Calculated properties

We ran r2SCAN meta-GGA on CaFeRuGe2 [I-4m2, #119] and found that its net magnetic moment is 0.51 μB per atom.
When rhombohedral lanthanum chromite is calculated with r2SCAN+U, the mean Bader basin volume (La) is 17.2 Å³, the mean Bader basin volume (Cr) is 7.3 Å³ and the mean Bader basin volume (O) is 11.4 Å³.
When Ra2YbRuO6 [Fm-3m, #225] is calculated with HSE06 hybrid DFT, the theoretical least direct gap is 2.28 eV.
We ran OFR2 on palladium at the rhodium position in NbRhPtCu [I-4m2, #119] (1 in 8) (remark: doubtful: it includes the strain energy of another functional's geometry) and found that its substitution energy is 0.16 eV.
When Mg5In8Sn [I-4, #82] is calculated with r2SCAN meta-GGA, the unscreened plasma energy of free electrons is 3.82 eV, the least unscreened plasma energy over polarisations is 3.72 eV, the lowest plasmon is 11.38 eV, the plasmonic quality −ε1/ε2 at 633 nm is 1.1, the sunlight absorbed by an opaque piece is 20 % and the daylight through a 10 nm film is 14 %.
We ran DSH on Na2AgCl3 [I4/mmm] and found that its theoretical band gap is 5.51 eV.
We ran HSE06 hybrid DFT on F on O's site in Na3SbO3 [I-43m] and found that its transition level above valence band (+1/0) is 2.00 eV, its transition level below conduction band (+1/0) is 2.08 eV, its transition level above valence band (0/-1) is 2.89 eV and its transition level below conduction band (0/-1) is 1.20 eV.
We ran r2SCAN+U on Ga2VMoO6 [C2/c, #15] and found that its vibrational free energy (50 K) is 71 meV/atom, its vibrational free energy (100 K) is 70 meV/atom, its vibrational free energy (200 K) is 62 meV/atom, its vibrational free energy (298 K) is 47 meV/atom, its vibrational free energy (600 K) is -34 meV/atom and its vibrational free energy (1000 K) is -196 meV/atom.